Mo2RhCo (space group I4/mmm, tetragonal) by PET-OMat-S (machine-learned potential) -> volume of the unit cell (8 atoms) 110.9 Å³
calcite-type CoCO3 by DFT-PBEsol -> unit cell volume (hexagonal axes, 30 atoms) 270.4 Å³, volume per atom 9.012 Å³
Hf3TiO8 (space group I-42m, tetragonal) by DFT-PBEsol -> cell volume V 255.8 Å³, number of formula units Z 2, volume per atom 10.66 Å³
skippenite (Bi2TeSe2) (space group R-3m, rhombohedral) by r2SCAN+D4 -> unit cell volume (hexagonal axes) 468.6 Å³, number of atoms in the cell 15, volume per atom 31.24 Å³
Fe7Co3PdNi3 (space group P4mm) by DFT-PBEsol -> unit cell volume (14 atoms) 157.2 Å³
Bi6UO12 (space group R-3, rhombohedral) by DFT-r2SCAN -> conventional cell volume (hexagonal axes, 57 atoms) 936.5 Å³, volume per atom 16.43 Å³
HfZrZn2 (space group Fm-3m) by vdW-DF-cx -> unit cell volume 282.3 Å³, number of formula units Z 4
AuIn2 (space group P63/mmc) by r2SCAN+SOC -> volume of the conventional unit cell (Z = 2) 139.5 Å³
RbAgHfTe3 (space group P21/m) by DFT-PBE -> unit cell volume 403.7 Å³, number of formula units Z 2
VTi2Si2C5 (space group P3m1, trigonal) by DFT-PBEsol -> cell volume V 115.1 Å³, number of atoms in the cell 10
LaScAl2O6 (space group P4/mmm, tetragonal) by DFT-PBE -> unit-cell volume 103.8 Å³, number of formula units Z 1
KNO3 (space group P4bm, tetragonal) by DFT-PBE -> unit cell volume (Z = 2) 153.2 Å³, volume per atom 15.32 Å³
NaLi2Mg6Ga3Te12 (space group Pmn21) by r2SCAN+rVV10 -> unit-cell volume 1549 Å³, number of formula units Z 2, volume per atom 32.28 Å³
AuIn2Ga (space group R3m) by AM05 -> volume of the unit cell (hexagonal axes) 275.3 Å³, number of formula units Z 3
ordered Hf0.5Ti0.5WO4 (space group Cmmm, orthorhombic) by DFT (LDA) -> unit cell volume (24 atoms) 264.7 Å³
MnRhBi (space group F-43m, cubic) by DFT-r2SCAN -> cell volume V 244.6 Å³, number of formula units Z 4